vdW-DF2 predicts that Cr$_{5}$Ge$_{3}$ (#140) has a total magnetic moment per formula unit of 0.09 μB.
DFT-PBEsol predicts that AgCo$_{9}$Cu$_{2}$ (#2) (remark: another spin order may be lower) has a total magnetic moment per formula unit of 14.89 μB.
r2SCAN+U predicts that Co$_{6}$Cu$_{4}$Mn$_{2}$O$_{16}$Pb (#12) has a total magnetic moment per formula unit of 0.00 μB.
r2SCAN+rVV10 gives CLaTh (#160) a total magnetic moment per formula unit of 0.7 μB.